First-principles data

cubic germanium telluride (111) covered by orthorhombic scandium monogermanide (010)
functional: r2SCAN+rVV10 with HSE06 band edges
remark: this method failed a lab check: a barrier's change between two metals on one substrate
Schottky barrier height for electrons: 0.17 eV
Schottky barrier height for holes: 0.11 eV

Sr3Ca3As4P2 in P-62m
functional: r2SCAN+rVV10
electron effective mass in the ab plane: 1.6 m0
effective electron mass in the c direction: 0.091 m0

Mg₂Cu₉In intermetallic in R3̄m
functional: r²SCAN
ε1 at 633 nm: -14
imaginary part of the dielectric constant at a wavelength of 633 nm: 8.2

Sc₄NbCo₅ intermetallic in P4/mmm
functional: r²SCAN
Sc 3d projected DOS at the Fermi level (states/eV per Sc atom): 0.32
Nb 4d projected DOS at the Fermi level (states/eV per Nb atom): 0.97
Co 3d projected DOS at the Fermi level (states/eV per Co atom): 0.21

pyrochlore Lu2Ti2O7 in Fd-3m, (100) surface, ending in half a plane of Lu2Ti2 over O, from the bulk band edges
functional: r²SCAN
E_vac − E_CBM: 0.16 eV

potassium indium bromide K₃InBr₄ in I4/mmm
functional: r2SCAN + spin-orbit coupling
valence-band spin splitting: 0.00 meV
linear spin-splitting coefficient for holes: 0.00 eV Å
spin-orbit-induced spin splitting in the conduction band: 0.00 meV
spin-splitting coefficient αCB: 0.00 eV Å

Zr₃Mn₂Au intermetallic in P4/mmm
functional: r2SCAN + spin-orbit coupling
magnetic hardness parameter √(K/(μ₀M_s²)): 1.58
theoretical (BH)_max: 46 kJ/m³
spin magnetization μ₀M: 0.48 T

cesium sodium silver hydride CsNaAgH₃ in P2₁/m
functional: HSE06
calculated energy band gap: 2.94 eV

strontium vanadium oxide Sr₂V₂O₇ in C2/m, Sr vacancy defect (Va_{Sr})
functional: r2SCAN with HSE06 band edges
number of unpaired electrons per defect of charge 0: 0.00
number of unpaired electrons per defect of charge -1: 1
number of unpaired electrons per defect of charge -2: 0.00

GaZr6N4 in Cmcm
functional: r²SCAN
formation energy from the elements: -1.56 eV/atom

Sr₃In₂Ga₃ intermetallic in Cmcm
functional: r²SCAN
ħω_p: 2.51 eV
root-mean-square Fermi velocity: 4.78 ×10⁵ m/s
ρ0λ product: 38.5 ×10⁻¹⁶ Ω m²
ħω_p,min: 1.81 eV
largest principal value of ωp: 3.27 eV
ρ × λ (best axis): 22.9 ×10⁻¹⁶ Ω m²

orthorhombic barium zinc fluoride (010)/tetragonal barium titanate (110) stack
functional: r2SCAN+rVV10 with HSE06 band edges
Ev(BaZnF₄) - Ev(BaTiO₃): -2.53 eV
Ec(BaZnF₄) - Ec(BaTiO₃): 1.35 eV